First-principles data

perovskite LaErO3 by r2SCAN → isochoric heat capacity (50 K) 24.5 J/(mol K), isochoric heat capacity (100 K) 54.5 J/(mol K), isochoric heat capacity (200 K) 89.5 J/(mol K), isochoric heat capacity (298 K) 105.0 J/(mol K), isochoric heat capacity (600 K) 119.0 J/(mol K), isochoric heat capacity (1000 K) 122.5 J/(mol K)
strontium metaantimonate (SrSb2O6) [P63/mcm] by r2SCAN → isochoric heat capacity (50 K) 27.9 J/(mol K), isochoric heat capacity (100 K) 68.4 J/(mol K), isochoric heat capacity (200 K) 128.7 J/(mol K), isochoric heat capacity (298 K) 165.6 J/(mol K), isochoric heat capacity (600 K) 206.1 J/(mol K), isochoric heat capacity (1000 K) 217.8 J/(mol K)
FeB-type MnB [Pnma], +1.5% biaxial strain in the (010) plane by PBEsol+DMFT → electronic heat capacity coefficient γ 19.424 mJ/(mol K²); vs experimental value: unstrained MnB (Pnma): Sommerfeld coefficient 5.48 mJ/(mol K²)
intermetallic TaPdPt3 [C2/c] by r2SCAN → energy above hull 51 meV/atom, cohesive energy 6.40 eV/atom, states at Fermi level 0.69 per eV per atom, unenhanced Sommerfeld coefficient 8.10 mJ/(mol K²), density 18.75 g/cm³, formation energy with spin-orbit coupling -0.573 eV/atom
double perovskite Ca2ScOsO6 by r2SCAN → vibrational entropy (50 K) 8 J/(mol K), vibrational entropy (100 K) 40 J/(mol K), vibrational entropy (200 K) 121 J/(mol K), vibrational entropy (298 K) 191 J/(mol K), vibrational entropy (600 K) 343 J/(mol K), vibrational entropy (1000 K) 465 J/(mol K)
Y3P2Se [P-3m1] by r2SCAN → energy above hull 0.0 meV/atom, cohesive energy 5.62 eV/atom, states at Fermi level 0.21 per eV per atom, unenhanced Sommerfeld coefficient 2.94 mJ/(mol K²), density 4.84 g/cm³
yttrium zirconium phosphide Y3ZrP4 [Cmmm] by r2SCAN → energy above hull 12 meV/atom, cohesive energy 5.73 eV/atom, states at Fermi level 0.21 per eV per atom, unenhanced Sommerfeld coefficient 3.84 mJ/(mol K²), density 4.64 g/cm³
delta-germanium disulphide (GeS2) [I41/acd] by r2SCAN+rVV10 → isochoric heat capacity (50 K) 18.3 J/(mol K), isochoric heat capacity (100 K) 36.0 J/(mol K), isochoric heat capacity (200 K) 57.0 J/(mol K), isochoric heat capacity (298 K) 65.4 J/(mol K), isochoric heat capacity (600 K) 72.3 J/(mol K), isochoric heat capacity (1000 K) 73.8 J/(mol K); vs experimental value: GeS2 (phase not stated): heat capacity 15.702 cal/(mol K) (298 K)